## NaHSe (#12)
rev-vdW-DF2 results
strong optical absorption onset E_onset at 10 μm⁻¹: 3.533 eV
R at 589 nm: 11.71 %
optical constant n at 589 nm: 2.040
extinction coefficient κ (λ = 589 nm): 0.001
optical constant n at 193 nm: 1.660

## LaIn4 (Cmmm)
r2SCAN results
E_form: -0.5 eV atom⁻¹

## C16H12O2 (P21)
r2SCAN+rVV10 results
me* along b: 5.1 m₀

## Pb₃CdSSe₃ (#1), neutral antisite Se on the S sublattice, relative to the pure elements, supercell of 32 atoms
r2SCAN+SOC results
remark: doubtful: it includes the strain energy of another functional's geometry
formation energy: 0.0 eV

## YMgPd₂Ga₂ (#164)
r2SCAN results
E_form: -0.8 eV atom⁻¹

## CaRuGa₄ (#51)
r2SCAN results
density of states at the Fermi level: 0.47 per eV per atom

## RuAgZn₂ (#123)
LDA results
lowest zone-center optical phonon frequency (negative if imaginary): 109.5 1/cm

## GaAlPSb (P2/m)
PET-OMAD-S (machine-learned potential) results
isotropic shear modulus μ (Hill approximation): 23.02 GPa
isotropic Young's modulus in the Voigt–Reuss–Hill (VRH) scheme: 60.49 GPa
νH: 0.314
theoretical Vickers hardness (Hv, empirical model): 3.476 GPa
longitudinal sound velocity vl (polycrystalline): 4.498 km s⁻¹
polycrystalline transverse sound velocity: 2.342 km s⁻¹